Calculated properties

r2SCAN meta-GGA predicts that orthorhombic B₂HfMn₄ in Cmmm, No. 65 has an electronic DOS at the Fermi energy of 0.39 per eV per atom.
r2SCAN meta-GGA predicts that trigonal AgAuLa₂Sn₂ in P3m1, No. 156 has an electronic DOS at the Fermi energy of 0.080 per eV per atom.
r2SCAN meta-GGA gives orthorhombic Cr₁₃W₃ in Amm2, No. 38 an electronic DOS at the Fermi energy of 0.16 per eV per atom.
r2SCAN meta-GGA gives rhombohedral GePt₃Sc₄ in R3̄m, No. 166 an electronic DOS at the Fermi energy of 0.59 per eV per atom.